Calculated properties

1. cubic BeTiIrAl [F-43m, no. 216]: N12 conventional cell volume 209.3 Å³, number of atoms in the cell 16
2. orthorhombic MgZn4O5 [Imm2, no. 44]: DFT-PBEsol conventional cell volume 235.7 Å³, number of formula units Z 2
3. orthorhombic Pt2Al [Pnma, no. 62]: PET-OMat-S (machine-learned potential) conventional cell volume 179.1 Å³, number of atoms in the cell 12
4. hexagonal TiPtSi [P63mc, no. 186]: PET-OMat-S (machine-learned potential) conventional cell volume (Z = 2) 93.68 Å³
5. CaO (calcium oxide): DFT-PBEsol conventional cell volume (8 atoms) 108.3 Å³
6. triclinic ZrTi3Ta6Si8 [P1, no. 1]: HSE12s conventional cell volume (18 atoms) 282.2 Å³
7. tetragonal Sc2RhAu [P4/mmm, no. 123]: DFT (r2SCAN) conventional cell volume (4 atoms) 71.92 Å³
8. orthorhombic Rb2SnSb2 [Ibam, no. 72]: r2SCAN+rVV10 conventional cell volume (20 atoms) 851.4 Å³
9. trigonal CsGeSbI6 [P-31c, no. 163]: hybrid DFT (HSE06) conventional cell volume (18 atoms) 916.8 Å³, volume per atom 50.93 Å³
10. SrHf2N3 [P-3m1]: DFT-PBEsol conventional cell volume 78.06 Å³, number of atoms in the cell 6
11. rhombohedral YZr2 [R-3m, no. 166]: MACE-MPA-0 (machine-learned potential) conventional cell volume (hexagonal axes, Z = 3) 231.4 Å³
12. Pt2AlGaGe2 [P-4m2]: AM05 conventional cell volume (6 atoms) 104.4 Å³
13. monoclinic RhSCl [P21/m, no. 11]: r2SCAN+rVV10 conventional cell volume 116.0 Å³, number of atoms in the cell 6
14. orthorhombic Co5CuAg6 [Cmmm, no. 65]: SevenNet-0 (machine-learned potential) conventional cell volume (Z = 2) 353.8 Å³
15. hexagonal Cs2Zn3N2Se [P6/mmm, no. 191]: DFT (LDA) conventional cell volume 218.7 Å³, number of atoms in the cell 8
16. orthorhombic NaCuInS3 [Imm2, no. 44]: MACE-MPA-0 (machine-learned potential) conventional cell volume (Z = 2) 245.0 Å³
17. orthorhombic CrBO3 (chromium borate) [Pnma, no. 62]: DFT-PBE conventional cell volume (Z = 4) 182.4 Å³
18. cubic Li2AgIn [Fm-3m, no. 225]: rVV10 conventional cell volume (Z = 4) 280.8 Å³
19. monoclinic Li2MnF5 [C2/c, no. 15]: DFT-PBE conventional cell volume (Z = 4) 357.1 Å³
20. perovskite CsCaH3 [Pm-3m]: DFT (r2SCAN) conventional cell volume 97.82 Å³, number of formula units Z 1, volume per atom 19.56 Å³
21. monoclinic AuAgSb3 [C2, no. 5]: DFT-PBEsol conventional cell volume (20 atoms) 484.2 Å³
22. Zn4S3O [P3m1]: PBE+D3(BJ) conventional cell volume (8 atoms) 142.7 Å³
23. HfRuRhIn [F-43m]: DFT (r2SCAN) conventional cell volume 263.9 Å³, number of formula units Z 4
24. monoclinic Sc4TiTaC5 [Cm, no. 8]: DFT (r2SCAN) conventional cell volume 290.2 Å³, number of atoms in the cell 22